First-principles data

Task: estimate the DFT (PBEsol) result for TiHfIr2 [P4/mmm].
Answer: volume per atom 15.7 Å^3/atom

Q: What does r²SCAN + spin-orbit coupling give for Li2NbO3 [C2/m] (remark: The undoped crystal's own electrons and holes change the coefficient by 10 μV/K or more up to 10¹⁸ per cm³ at 600 K and up to 10¹⁹ at 900 K, and the second set's often at heavier doping and lower temperature too. Those values hang on the gap, and on giving electrons and holes the same relaxation time. r2SCAN usually makes a gap too narrow. HSE06 gives these bands a gap of 1.64 eV)?
A: The carrier concentration n = p in the undoped material at 600 K is 2.5e+17 cm⁻³ and the carrier concentration n = p in the undoped material at 900 K is 6.1e+18 cm⁻³.

Q: What does r2SCAN meta-GGA give for HfTaGa6 [P4/mmm] (remark: metallic, and in good metals electrons carry most of the heat)?
A: The B/G ratio is 1.36, the longitudinal sound velocity vL is 5.04 km s⁻¹, the transverse sound velocity is 3.07 km s⁻¹, the average acoustic velocity is 3.39 km s⁻¹, the Debye temperature (ΘD) is 400 K and the minimum lattice thermal conductivity κ_min is 0.97 W/m·K.

Task: estimate the DD-RSH-CAM with spin-orbit coupling result for cubic SrF2 [Fm-3m] (on the r2SCAN structure).
Answer: calculated band-gap energy 13.03 eV

Q: What does r2SCAN meta-GGA give for BaSrCa2Au [P4/mmm]?
A: The bulk modulus is 22 GPa.

Q: What does r²SCAN+rVV10 give for RbNa2I3 [Immm]?
A: The convex hull distance ΔE_hull is 43 meV atom⁻¹, the energy of cohesion is 2.75 eV/atom, the calculated density is 3.59 g/cm³ and the spin-orbit-corrected formation energy per atom is -1.494 eV/atom.

Q: What does SevenNet-l3i5 (machine-learned potential) give for MgZn4O5 [I-4]?
A: The Voigt–Reuss–Hill shear modulus is 39.88 GPa, the E_Hill is 108.5 GPa, the elastic stiffness coefficient c11 is 170.8 GPa, the elastic stiffness coefficient c12 is 99.54 GPa, the elastic stiffness coefficient c13 is 116.0 GPa and the elastic stiffness coefficient c33 is 154.2 GPa.

Task: estimate the r²SCAN+rVV10 with HSE06 band edges result for P-4m2 AlInP2(001) [zincblende (100)] on F-43m GaAs(100), fit 2 (remark: not checked against measurements).
Answer: band offset VBM(film) − VBM(substrate) -0.73 eV and band offset CBM(film) − CBM(substrate) 0.16 eV
Experiment gives the interface of GaAs with In0.5Al0.5P a valence band offset of 0.62 eV (GaAs's edge is the higher) and a conduction band offset of 0.31 eV (In0.5Al0.5P's edge is the higher).

Task: estimate the r2SCAN meta-GGA result for CrMn2Fe5 [I4/mmm].
Answer: average Bader charge of Cr 0.43 e, average Bader charge of Mn 0.19 e and average Bader charge of Fe -0.16 e

Q: What does r2SCAN meta-GGA give for AgBiO(AsO4) [C2/c]?
A: The ωp is 1.30 eV, the rms band velocity at the Fermi level is 2.52 ×10⁵ m/s, the figure of merit ρ0λ is 88.7 ×10⁻¹⁶ Ω m², the lowest plasma frequency ωp is 0.43 eV, the largest principal plasma frequency is 2.12 eV and the electrical resistivity times electron mean free path (ρ·λ) for transport along the best axis is 35.6 ×10⁻¹⁶ Ω m².

Q: What does r²SCAN+rVV10 give for Ga2TeF4 [P21/c]?
A: The calculated density is 5.08 g/cm³ and the energy of cohesion is 4.02 eV/atom.

Q: What does HSE06 hybrid DFT give for S incorporated on the O sublattice in beta-antimony dioxide (8f site at (0.19, 0.45, 0.68)) (remark: further charges may be stable)?
A: The (+4/+3) thermodynamic transition level above the valence band edge is 0.19 eV, the (+4/+3) thermodynamic transition level below the conduction band edge is 3.33 eV, the (+3/+1) thermodynamic transition level above the valence band edge is 0.33 eV, the (+3/+1) thermodynamic transition level below the conduction band edge is 3.18 eV, the (+1/0) thermodynamic transition level above the valence band edge is 0.82 eV and the (+1/0) thermodynamic transition level below the conduction band edge is 2.69 eV.

Q: What does r²SCAN+rVV10 give for Ga2Te5 [I4/m]?
A: The calculated density is 5.87 g/cm³, the decomposition energy (negative if stable) is -15 meV atom⁻¹ and the energy of cohesion is 2.94 eV/atom.
When Ga2Te5 (I4/m) is measured, the density is 5.85 g/cm³ (tetragonal).

Task: estimate the HSE06 + spin-orbit coupling result for LuB2C2 [P4/mbm].
Answer: Seebeck coefficient α at 300 K without doping -4 μV/K, Seebeck coefficient α at 600 K without doping -8 μV/K and Seebeck coefficient α at 900 K without doping -10 μV/K

Task: estimate the r2SCAN meta-GGA result for Ta5B2As [I4/mcm].
Answer: imaginary part of the dielectric constant due to interband transitions at 0.5 eV 58, imaginary part of the dielectric constant due to interband transitions at 0.75 eV 51, imaginary part of the dielectric constant due to interband transitions at 1 eV 38, imaginary part of the dielectric constant due to interband transitions at 1.25 eV 33, imaginary part of the dielectric constant due to interband transitions at 1.5 eV 27 and imaginary part of the dielectric constant due to interband transitions at 2 eV 22

Q: What does r2SCAN meta-GGA give for Li2AgCuS2 [Ibam]?
A: The ΔEf is -0.82 eV/atom.